r²SCAN predicts that orthorhombic Eu2IrPtSn4 (Amm2) has a volume of the unit cell (16 atoms) of 378.9 Å³ and a volume per atom of 23.68 Å³.
LDA predicts that PbSnTe2 (P4/mmm) has a volume of the unit cell (4 atoms) of 124.9 Å³.
BLYP predicts that In2SnSe4 (C2/m) has a volume of the unit cell (Z = 2) of 435.2 Å³.
EAM (force field) predicts that Co7Pd (P-6m2) has a volume of the unit cell (Z = 1) of 93.36 Å³.
r2SCAN+rVV10 predicts that SnBiAsTe (R3m) has a volume of the unit cell (hexagonal axes, Z = 3) of 355.6 Å³.
r2SCAN+U gives rhombohedral MgNiMn2O6 (R-3) a volume of the unit cell (hexagonal axes, Z = 6) of 574.2 Å³.
GGA-PBEsol predicts that WMo (P4/nmm) has a volume of the unit cell of 124.1 Å³ and a number of formula units Z of 4.
PBE+D3(BJ) gives hexagonal ZrMoS4 (P-6m2) a volume of the unit cell of 115.8 Å³, a number of formula units Z of 1 and a volume per atom of 19.31 Å³.
rev-vdW-DF2 gives ZrMoTe4 (Pmn21) a volume of the unit cell (Z = 2) of 333.5 Å³.
HSE06+D3 gives monoclinic RaGeAs2 (P2_1/c) a volume of the unit cell of 458.4 Å³ and a number of formula units Z of 4.
r²SCAN gives tetragonal La14AlBi (P4/mmm) a volume of the unit cell of 555.4 Å³, a number of formula units Z of 1 and a volume per atom of 34.71 Å³.
HSE06+D3 predicts that orthorhombic BaCu2Te2 (Pnma) has a volume of the unit cell (20 atoms) of 487.6 Å³ and a volume per atom of 24.38 Å³.